Simulation summary

Within r²SCAN, Ti₂Co₂RhIrSi₂ (P4̄m2, #115) is found to have a volume of 13.0 Å^3/atom.
LaPtZnGe₂ (I4̄m2, #119) was studied in r²SCAN, where its lanthanum 5d density of states at the Fermi energy per eV per lanthanum atom equals 0.39, its lanthanum 4f density of states at the Fermi energy per eV per lanthanum atom equals 0.069, its platinum 5d density of states at the Fermi energy per eV per platinum atom equals 0.19, its zinc 3d density of states at the Fermi energy per eV per zinc atom equals 0.009, its germanium 4s density of states at the Fermi energy per eV per germanium atom equals 0.023 and its germanium 4p density of states at the Fermi energy per eV per germanium atom equals 0.19.
Within G₀W₀@r2SCAN, BiSbS3 (Pnma) (start: r²SCAN) is found to have a minimum direct band gap E_g (G0W0 on r2SCAN) of 1.69 eV and a direct QP gap minus fundamental QP gap (G_0W_0 from r2SCAN) of 0.04 eV.
Zr₅Sb₃S (P6₃/mcm, #193) (at 600 K) was studied in r²SCAN, where its median mean free path of heat carriers equals 6.9 nm, its median phonon group velocity (heat-carrying modes) equals 2.2 km/s and its median phonon scattering time for heat-carrying modes equals 3.3 ps.
Mg₃Pd₂Ga₂ (R3̄m, #166) was studied in r²SCAN, where its unscreened Drude ħω_p equals 6.30 eV, its lowest principal unscreened plasma frequency equals 2.69 eV, its energy of the lowest plasmon mode equals 13.98 eV, its −Re(ε)/Im(ε) at a wavelength of 633 nm equals 0.41, its absorptance averaged over the solar spectrum in the opaque limit equals 31 % and its visible light transmittance of a 10 nm film equals 27 %.
Within r2SCAN+SOC, LaPtAlSi2 (I4mm) is found to have a volume of 19.0 Å^3/atom.
Within Boltzmann equation in r2SCAN+rVV10, zinc-blende GeSi (F-43m) is found to have an off-diagonal fraction κ_OD/κ_L at 300 K (BTE, r2SCAN) of 0.23 %, a max/min LTC anisotropy at 300 K (DFT-r2SCAN + BTE) of 1.00, a lowest principal lattice thermal conductivity at 300 K from the phonon Boltzmann equation with r2SCAN force constants of 136.73 W/mK, a r2SCAN BTE mode-averaged phonon linewidth normalized by frequency at 300 K of 0.16 % and an average lattice thermal conductivity at 300 K (r2SCAN+rVV10) of 136.7 W/mK.
Within r2SCAN with spin–orbit coupling, tantalum dioxide (TaO₂) (Pbca, #61) (remark: The undoped crystal's own electrons and holes change the coefficient by 10 μV/K or more up to 10²¹ per cm³ at 300 K, up to 10²¹ at 600 K and up to 10²¹ at 900 K, and the second set's often at heavier doping and lower temperature too. Those values, of which some even have their sign reversed, hang on the overlap, and on giving electrons and holes the same relaxation time. r2SCAN can close a real gap) is found to have an a-axis electrical conductivity per relaxation time σ/τ of the undoped material at 300 K of 2.3 ×10¹⁸ per Ω m s, an a-axis electrical conductivity per relaxation time σ/τ of the undoped material at 600 K of 4.7 ×10¹⁸ per Ω m s, an a-axis electrical conductivity per relaxation time σ/τ of the undoped material at 900 K of 7.7 ×10¹⁸ per Ω m s, a σ_bb/τ at zero doping and T = 300 K of 5.4 ×10¹⁸ per Ω m s, a σ_bb/τ at zero doping and T = 600 K of 11 ×10¹⁸ per Ω m s and a σ_bb/τ at zero doping and T = 900 K of 17 ×10¹⁸ per Ω m s.
Fe3Pt2Pd3 (P-4m2) (+3% biaxial strain in the (001) plane) was studied in r²SCAN, where its DOS within ~0.2 eV of E_F equals 0.648 states/eV per atom, its spin polarization near the Fermi level equals -50.64 % and its largest local magnetic moment (spin contribution) equals 3.291 Bohr magnetons.
Within HSE06, Ti₆CuZn (P4/mmm, #123) is found to have a DOS within ~0.4 eV of E_F of 0.910 states/eV per atom.
An Al dopant on a Hf site in KAgHfTe₂Se (P2₁/m, #11) was studied in HSE06, where its (0/1−) CTL above the VBM equals 0.03 eV and its (0/1−) CTL below the CBM equals 0.59 eV.
TcSe3O4 (Pm) was studied in r2SCAN+rVV10 shifted to the HSE06 gap, where its computed absorption onset energy minus bandgap equals 0.12 eV, its α_dir(589 nm) equals 7.1 per μm and its limiting efficiency of a 0.5-micrometre-thick solar cell based on the direct absorption spectrum equals 14.8 %.
Within r2SCAN+rVV10, Pm-3m RuAl(110) on P-6m2 WN(10-10), fit 3 is found to have a work of separation of 2.82 J m-2, a shortest interatomic distance across the interface of 1.98 Å and a contact potential difference (CPD) of -0.256 eV.
SrV2O5 (Pmmn) was studied in r2SCAN+rVV10, where its shear modulus G equals 46 GPa and its Young's modulus equals 113 GPa.
Ir₃Zn₅ (Cmmm, #65) was studied in r²SCAN, where its reflectance at 450 nm equals 51 %, its reflectance at 550 nm equals 53 %, its reflectance at 633 nm equals 54 % and its reflectance at 650 nm equals 54 %.
Within r²SCAN, YPd₈Ag₂ (C2/m, #12) is found to have an unscreened Drude ħω_p of 3.75 eV, a lowest principal unscreened plasma frequency of 3.26 eV, an energy of the lowest plasmon mode of 8.26 eV, a −Re(ε)/Im(ε) at a wavelength of 633 nm of 0.19, an absorptance averaged over the solar spectrum in the opaque limit of 39 % and a visible light transmittance of a 10 nm film of 22 %.
Interstitial H in Ca2PtSnO6 (P21/c) was studied in r2SCAN with HSE06 band edges, where its (1+/0) CTL above the VBM equals 2.02 eV and its (1+/0) CTL below the CBM equals 0.74 eV.
La3PSe6 (Cmc21) was studied in r2SCAN+rVV10, where its electron DOS effective mass equals 3.7 m₀, its N_C (300 K) equals 1.8e+20 cm⁻³, its energy separation between the two lowest conduction bands equals 0.00 eV, its hole effective mass equals 1.2 m₀, its DOS effective mass m*_DOS (holes) equals 2.2 m₀ and its effective density of states in the valence band at 300 K equals 8.3e+19 cm⁻³.
Within GGA-PBEsol, VMo₂NbC₄ (Cmmm, #65) is found to have a formation energy of -0.25 eV/atom.
Within r²SCAN, BiScSbO6 (P-31c) is found to have a C11 of 269 GPa, a C12 of 114 GPa, a C13 of 105 GPa, a C33 of 177 GPa, a C44 of 91.0 GPa and a C15 of 9.1 GPa.
RbCuS4 (P212121) was studied in r²SCAN, where its mean Rb Bader volume equals 28.2 Å^3, its mean Cu Bader volume equals 14.1 Å^3 and its mean S Bader volume equals 26.2 Å^3.
Cu₂Ge(PO₄)₂(OH)₂·4H₂O (P2₁/c, #14) was studied in r²SCAN, where its C44 equals 33.4 GPa, its C55 equals 35.1 GPa, its C66 equals 18.1 GPa, its C15 equals 8.8 GPa, its C25 equals 5.6 GPa and its C35 equals -2.4 GPa.
The (101) surface of Sr3SnS4 (I4/mmm) (ending in half a plane of SnS over SrS) was studied in r2SCAN+rVV10, where its surface energy equals 0.71 J m-2.
Ag2HgSnSe2S2 (Fmm2) was studied in r2SCAN+rVV10, where its formation energy equals -0.27 eV/atom.
Au₂Zn (Cmcm, #63) was studied in r²SCAN, where its d_NN(Au–Zn) equals 2.68 Å.
Bi 4f core electrons in nevskite (bismuth monoselenide) (reference: bismuth, in space group 166) was studied in r²SCAN, where its binding energy relative to the Fermi level equals 157.68 eV, its core-level ΔE_b equals 0.68 eV, its core-level shift in the initial-state approximation equals 0.67 eV and its relaxation contribution to the binding energy shift equals 0.01 eV.
Within r²SCAN, CsCaP₃O₉ (Pnma, #62) is found to have a √⟨u_a²⟩ of Cs at 298 K of 0.149 Å, a √⟨u_b²⟩ of Cs at 298 K of 0.160 Å, an rms vibrational amplitude of cesium in the c direction at 298 K of 0.124 Å, a √⟨u_a²⟩ of Ca at 298 K of 0.095 Å, a √⟨u_b²⟩ of Ca at 298 K of 0.094 Å and an rms vibrational amplitude of calcium in the c direction at 298 K of 0.091 Å.
Within r2SCAN with HSE06 band edges, antisite Ga on the Zn sublattice in AgZnGaS₃ (Cm, #8) is found to have a (1+/0) CTL above the VBM of 1.90 eV and a (1+/0) CTL below the CBM of 0.03 eV.
Ba₅IrAu₂ (C2/c, #15) was studied in r²SCAN, where its ω_p equals 1.38 eV, its v_F,rms equals 2.36 ×10⁵ m/s, its lowest plasma frequency ω_p equals 1.32 eV and its plasma frequency along the direction where it is highest equals 1.48 eV.
Within r2SCAN+U shifted to the HSE06 gap, CaMo3O(PO4)3 (P21/m) is found to have a refractive index n for 589 nm light polarised at 25° to the c axis of 1.83, a refractive index at 589 nm for light polarized along b of 1.86 and a refractive index for 589 nm light polarised at an angle of 34° to the a-axis of 1.89.
Zr₄ZnIn (C2/m, #12) was studied in r²SCAN, where its real part ε_1 of the complex permittivity for 633 nm light equals 0.83 and its dielectric loss factor ε″ at 633 nm wavelength equals 20.
Mobile holes (h⁺) in Zr₃Ni₄Bi₂Sb₂ (I4̄2m, #121) was studied in r2SCAN with spin–orbit coupling (remark: The undoped crystal's own electrons and holes change the coefficient by 10 μV/K or more up to 10¹⁸ per cm³ at 600 K and up to 10¹⁹ at 900 K, and the second set's often at heavier doping and lower temperature too. Those values, of which some even have their sign reversed, hang on the gap, and on giving electrons and holes the same relaxation time. HSE06 gives these bands a gap of 0.59 eV), where its Seebeck coefficient α for a doping density of 1e+18/cm³ at 300 K equals 542 μV/K, its Seebeck coefficient α for a doping density of 1e+19/cm³ at 300 K equals 344 μV/K, its Seebeck coefficient α for a doping density of 1e+20/cm³ at 300 K equals 149 μV/K and its Seebeck coefficient α for a doping density of 1e+21/cm³ at 300 K equals 39 μV/K.